First-principles data

| Crystal | Symmetry | Method | Remark | Ratio of bulk modulus to shear modulus | Longitudinal elastic wave velocity (v_l) [km/s] | Shear wave velocity [km/s] | Debye velocity [km/s] | T_Debye [K] | Minimum phonon thermal conductivity [W m-1 K-1] | experimental value |
|---|---|---|---|---|---|---|---|---|---|---|
| LaNi2Cu3 | P6/mmm | r²SCAN | metallic, and in good metals electrons carry most of the heat | 2.36 | 4.84 | 2.52 | 2.82 | 343 | 0.92 | Debye temperature = 322.9 K (Haucke compound, polycrystal, calorimetric, low-temperature calorimetry) |